Simulation summary

| crystal | space group | case | method | result |
|---|---|---|---|---|
| Nb3Rh2In3 | P-62m, no. 189 | - | r²SCAN | principal component of the electric field gradient at the niobium site 12.3 ×10²¹ V/m²; EFG asymmetry parameter η at the Nb site 0.44; magnitude of the Nb quadrupole coupling constant 95.3 MHz; maximum niobium nuclear quadrupole resonance (NQR) frequency 15.6 MHz; principal component of the electric field gradient at the rhodium site 0.98 ×10²¹ V/m²; EFG asymmetry parameter η at the Rh site 0.00 |
| AuScAs2O7 | C2 | - | r²SCAN | elastic stiffness C44 58.3 GPa; elastic stiffness C55 61.0 GPa; elastic stiffness C66 28.1 GPa; elastic stiffness C15 -6.6 GPa; elastic stiffness C25 8.9 GPa; elastic stiffness C35 22.3 GPa |
| Pb2Sn2S3Se | R3m | - | optB88-vdW | ΔHf -0.6 eV per atom |
| Ga2AlAsSb2 | I-4m2, no. 119 | under uniaxial strain of -2% in the [110] direction | LDA | volume per atom 21 Å3/atom |